Simulation summary

| Crystal | Space group | Method | Result |
|---|---|---|---|
| trigonal LiBa2CoH6 | P-3m1 | r2SCAN | electron density of states mass 2.1 m_e; effective density of conduction states at 300 K 7.7e+19 per cm³; distance to the next conduction band of its spin 0.12 eV; hole mass 0.40 m_e; hole density of states mass 0.91 m_e; effective density of valence states at 300 K 2.2e+19 per cm³ |
| tetragonal RhIr | I41/amd | r2SCAN | reflectance (450 nm) 77 %; reflectance (550 nm) 79 %; reflectance (633 nm) 78 %; reflectance (650 nm) 78 % |
| CuGe | P63/mmc | r2SCAN | mean Bader basin volume (Cu) 12.8 Å³; mean Bader basin volume (Ge) 17.7 Å³ |
| CaZnSi | P63/mmc | r2SCAN | elastic constant (C11) 168 GPa; elastic constant (C12) 27.6 GPa; elastic constant (C13) 28.7 GPa; elastic constant (C33) 74.0 GPa; elastic constant (C44) 41.4 GPa |
| hexagonal Zr6GeP2 | P-62m | r2SCAN | interband ε2 (3 eV) 8.6; interband ε2 (5 eV) 8.8 |
| orthorhombic NaIrIn3 | Cmmm | r2SCAN | field gradient Vzz (Na) -0.72 ×10²¹ V/m²; field gradient's asymmetry (Na) 0.70; quadrupole coupling size (Na) 1.80 MHz; highest NQR line (Na) 0.970 MHz |
| tetragonal LaPd4Zn8 | I4/mmm | r2SCAN | quadrupole coupling size (Pd) 116 MHz; highest NQR line (Pd) 34.6 MHz |
| tetragonal ZrTiZn2Si4 | P4mm | HSE06 | formation energy -0.41 eV per atom |